Calculated properties

Fm-3m NbN(100) on P63/mmc WS2(0001)
functional: r²SCAN+rVV10 with HSE06 band edges
remark: this method failed a lab check: a barrier's change between two metals on one substrate
electron Schottky barrier: 0.339 eV
hole Schottky barrier: 1.16 eV

monolayer molybdenum diselenide in contact with titanium disulfide
functional: r²SCAN+rVV10 with HSE06 band edges
remark: this method failed a lab check: a barrier's change between two contacts, against spectra
electron Schottky barrier: 1.72 eV
hole Schottky barrier: 0.0847 eV

P-6m2 MoP(10-10) on R3m BaTiO3(11-20)
functional: r²SCAN+rVV10 with HSE06 band edges
remark: this method failed a lab check: a barrier's change between two metals on one substrate
electron Schottky barrier: 0.21 eV
hole Schottky barrier: 3.45 eV

film of iridium oxide on diamond(111)
functional: r²SCAN with HSE06 band edges
remark: this method failed its lab check
electron Schottky barrier: 4.28 eV
hole Schottky barrier: 1.02 eV

Cu(111) on Ti-ended CaTiO3(010) (orthorhombic perovskite structure)
functional: r²SCAN+rVV10 with HSE06 band edges
electron Schottky barrier: 0.38 eV

Sr(111) on C(001) (diamond structure)
functional: r²SCAN+rVV10 with HSE06 band edges
electron Schottky barrier: 4.04 eV

hexagonal niobium nitride (10-11)/cubic lanthanum oxide (110)
functional: r²SCAN+rVV10 with HSE06 band edges
remark: this method failed a lab check: a barrier's change between two metals on one substrate
electron Schottky barrier: 0.599 eV
hole Schottky barrier: 4.31 eV

hexagonal hafnium(0001)/1:2 ordered perovskite barium magnesium niobate (0001)
functional: r²SCAN+rVV10 with HSE06 band edges
remark: this method failed a lab check: a barrier's change between two metals on one substrate
electron Schottky barrier: 0.20 eV
hole Schottky barrier: 4.06 eV

Fm-3m Pt(111) on Pnma GaO2H(100)
functional: r²SCAN+rVV10 with HSE06 band edges
remark: this method failed a lab check: a barrier's change between two metals on one substrate
electron Schottky barrier: 1.67 eV
hole Schottky barrier: 3.85 eV

P63/mmc Tb(10-10) on I4mm BaSrTi2O6(110) [perovskite (100)]
functional: r²SCAN+rVV10 with HSE06 band edges
remark: this method failed a lab check: a barrier's change between two metals on one substrate; 4f levels left out
electron Schottky barrier: 0.01 eV
hole Schottky barrier: 3.29 eV

pyrite-type palladium diarsenide (100)/cubic germanium telluride (100)
functional: r²SCAN+rVV10 with HSE06 band edges
remark: this method failed a lab check: a barrier's change between two metals on one substrate
electron Schottky barrier: 0.50 eV
hole Schottky barrier: -0.22 eV

body-centered cubic molybdenum(110)/cubic barium oxide (100)
functional: r²SCAN+rVV10 with HSE06 band edges
remark: this method failed a lab check: a barrier's change between two metals on one substrate
electron Schottky barrier: 0.192 eV
hole Schottky barrier: 3.03 eV